First-principles data

Within r²SCAN, Mg2CdZnSe4 (P3m1) is found to have a cell volume (8 atoms) of 208.2 Å³ and a volume per atom of 26.02 Å³. Sn$_2$C (I-4m2) was studied in GGA-PBEsol, where its cell volume (Z = 4) equals 258.1 Å³. ScRuGa2 (Fm-3m) was studied in GGA-PBEsol, where its cell volume (16 atoms) equals 240.8 Å³ and its volume per atom equals 15.05 Å³. Within PET-MAD-S 1.6 (machine-learned potential), Ga$_4$AlN$_4$Sb (Imm2) is found to have a cell volume of 268.8 Å³, a number of formula units Z of 2 and a volume per atom of 13.44 Å³. Within DFT-LDA, CsYS$_2$ (R-3m) is found to have a cell volume (hexagonal axes, 12 atoms) of 325.5 Å³. Within GGA-PBEsol, Nb6Co5Cu (Immm) is found to have a cell volume of 340.6 Å³, a number of formula units Z of 2 and a volume per atom of 14.19 Å³. Within GGA-PBE, AgAu$_2$Sn (F-43m) is found to have a cell volume of 316.9 Å³ and a number of formula units Z of 4. Within HSE, Ca$_3$P$_2$ (calcium phosphide) (P6$_3$/mmc) is found to have a cell volume of 307.6 Å³, a number of formula units Z of 2 and a volume per atom of 30.76 Å³. Cs$_4$MoF$_7$ (C2/m) was studied in r2SCAN+U, where its cell volume equals 612.7 Å³ and its number of atoms in the cell equals 24. Within MACE-MPA-0+D3(BJ) (machine-learned potential), C$_6$N$_4$ (tetracyanoethylene) (Pm-3m) is found to have a cell volume (Z = 2) of 131.0 Å³. rock-salt KCl (Fm-3m) was studied in GGA-PBEsol, where its cell volume (Z = 4) equals 243.8 Å³ and its volume per atom equals 30.48 Å³. Within r²SCAN, Au$_5$Cu$_6$Zn (Immm) is found to have a cell volume of 342.1 Å³, a number of atoms in the cell of 24 and a volume per atom of 14.25 Å³.